Crystal; Space group; Theory; Remark; Result
CsZnGaS₃; C222₁, orthorhombic; DFT-r2SCAN; -; "cell volume V (Z = 4) 676.8 Å³; volume per atom 28.20 Å³"
B4O5S; C2; DFT-PBE; -; "cell volume V (40 atoms) 1225 Å³; volume per atom 30.62 Å³"
ScMnF₅; C2/c, monoclinic; HISS; -; cell volume V (28 atoms) 400.7 Å³
NiO(OH); P2₁/m, monoclinic; r2SCAN+U; -; cell volume V (Z = 4) 137.6 Å³
ordered In₀.₂₅Ga₀.₇₅N; Pc, monoclinic; DFT-PBE; -; "cell volume V 204.0 Å³; number of atoms in the cell 16"
CoCu; P4/nmm, tetragonal; EAM (force field); -; cell volume V (4 atoms) 46.06 Å³
Ne; Fm3̄m, cubic; r2SCAN+D3(BJ); doubtful: two programs disagree under rVV10; "cell volume V (4 atoms) 69.15 Å³; volume per atom 17.29 Å³"
Ni₅PtSi₃; Amm2, orthorhombic; MACE-MPA-0 (machine-learned potential); doubtful: it relaxed to a cell whose proportions differ from the given one's by over 8%; "cell volume V 215.5 Å³; number of atoms in the cell 18"
NiZnGa4; I4/mcm; DFT-r2SCAN; -; "cell volume V 366.0 Å³; number of formula units Z 4"
PtCdC₂; P4/nmm, tetragonal; DFT-PBE; -; cell volume V (Z = 2) 110.8 Å³
Mg₇Pd; R3̄m, rhombohedral; DFT-r2SCAN; -; "cell volume V (hexagonal axes) 481.2 Å³; number of formula units Z 3; volume per atom 20.05 Å³"
V4GaGeC2; P-6m2; DFT-r2SCAN; -; cell volume V (8 atoms) 94.04 Å³
ZnCoB₂O₅; P1̄, triclinic; r2SCAN+U; -; cell volume V (18 atoms) 174.8 Å³
Te; Pm-3m; DFT (LDA); -; cell volume V (1 atom) 30.87 Å³
V₃Ga; Fm3̄m, cubic; DFT-r2SCAN; -; "cell volume V 223.2 Å³; number of atoms in the cell 16"
RbK2Gd(AsO4)2; P-3m1; DFT-r2SCAN; -; "cell volume V 231.7 Å³; number of formula units Z 1"
AgCuHfSe₃; Cmcm, orthorhombic; optB88-vdW; -; "cell volume V 504.8 Å³; number of atoms in the cell 24"
Cs₂BaHfS₄; P3̄m1, trigonal; PET-OMat-S (machine-learned potential); -; "cell volume V 249.3 Å³; number of formula units Z 1"
Ca3La3AlGa2Si3; C2; DFT-r2SCAN; -; "cell volume V 631.4 Å³; number of formula units Z 2"
χ-WCo₃; -; MACE-MPA-0 (machine-learned potential); -; cell volume V (8 atoms) 92.60 Å³
AgBr₂; C2/m, monoclinic; r2SCAN+D4; -; "cell volume V 166.4 Å³; number of atoms in the cell 6; volume per atom 27.73 Å³"
In₄Al₃N₇; R3m, rhombohedral; DFT-PBEsol; -; cell volume V (hexagonal axes, Z = 3) 557.5 Å³
ZnIn2SiAs4; I-4; DFT-r2SCAN; -; "cell volume V 395.4 Å³; number of formula units Z 2; volume per atom 24.71 Å³"
InGa₄Al₂N₇; R3m, rhombohedral; DFT-PBEsol; -; "cell volume V (hexagonal axes) 490.0 Å³; number of formula units Z 3"
c-HfO₂; -; DFT-PBE; -; "cell volume V 132.1 Å³; number of formula units Z 4"
PbWS₂Se₂; C2/m, monoclinic; r2SCAN+rVV10; -; "cell volume V 291.2 Å³; number of formula units Z 2"
ordered CdS₀.₈Se₀.₂; R3m, rhombohedral; DFT-PBE; -; "cell volume V (hexagonal axes) 802.0 Å³; number of atoms in the cell 30"
GaAl₃P₄; Pmm2, orthorhombic; GAM; -; "cell volume V 164.4 Å³; number of formula units Z 1"
Hg₂MgZn₃Se₆; Cm, monoclinic; DFT-PBEsol; -; cell volume V (48 atoms) 1201 Å³
NaTl-type LiZn; Fd-3m; PET-OMat-S (machine-learned potential); -; "cell volume V 233.3 Å³; number of formula units Z 8"
V5Ge3; I4/mcm; BLYP; -; "cell volume V (32 atoms) 463.0 Å³; volume per atom 14.47 Å³"
Ta4AuC2As; P-6m2; DFT-HSE06; -; cell volume V (8 atoms) 115.2 Å³